DFT results

With DFT-PBE, we obtain for α-quartz silicon dioxide (P3₂21) a unit cell volume (9 atoms) of 120.3 Å³.

With LAK, we obtain for Na2Mg2Si2O7 (P-31m) a conventional cell volume of 138.9 Å³ and a number of formula units Z of 1.

With DFT-PBE, we obtain for Na2MgPb (P63/mmc) a volume of the conventional unit cell (Z = 2) of 235.1 Å³.

Calculations on orthorhombic YScBN₃ (Imm2) with PET-OMat-S (machine-learned potential) yield a unit cell volume (Z = 2) of 143.4 Å³.

With DFT-r2SCAN, we obtain for monoclinic Mg₃HfTi₂N₆ (C2/m) a cell volume of 245.8 Å³ and a number of formula units Z of 2.

Calculations on titania(B) (C2/m) with DFT-PBEsol yield a volume of the conventional unit cell of 284.3 Å³, a number of atoms in the cell of 24 and a volume per atom of 11.84 Å³.

With WC, we obtain for Y2TeS (P63/mmc) a cell volume V of 191.1 Å³ and a number of formula units Z of 2.

Calculations on lautite (CuAsS) with r2SCAN+rVV10 yield a unit-cell volume of 228.1 Å³ and a number of atoms in the cell of 12.

Calculations on orthorhombic Mo₂SiSe₂S₄ (Cmm2) with r2SCAN+rVV10 yield a unit cell volume of 836.6 Å³, a number of atoms in the cell of 36 and a volume per atom of 23.24 Å³.

Calculations on Ba5Hf4S13 (I4/mmm) with DFT-PBEsol yield a unit-cell volume of 1094 Å³, a number of atoms in the cell of 44 and a volume per atom of 24.86 Å³.

Calculations on hexagonal LiVTe₂ (P6₃/mmc) with B1WC yield a unit cell volume (8 atoms) of 164.7 Å³ and a volume per atom of 20.58 Å³.

Calculations on orthorhombic CsInMn₂F₁₀ (Pmma) with PBE+U yield a cell volume V of 409.6 Å³, a number of formula units Z of 2 and a volume per atom of 14.63 Å³.

With DFT-r2SCAN, we obtain for orthorhombic Sr₂Sc₂O₅ (Ima2) a cell volume V (36 atoms) of 536.0 Å³.

Calculations on tetragonal ordered HgSe₀.₄Te₀.₆ (I4̄m2) with DFT-PBEsol yield a unit cell volume (20 atoms) of 646.7 Å³.

Calculations on Mg3Fe3Ti2O12 (P1) with DFT-r2SCAN yield a unit cell volume of 202.2 Å³ and a number of atoms in the cell of 20.

Calculations on Ga4Al3N7 (R3m) with PET-OMat-S (machine-learned potential) yield a volume of the unit cell (hexagonal axes, 42 atoms) of 385.2 Å³ and a volume per atom of 9.172 Å³.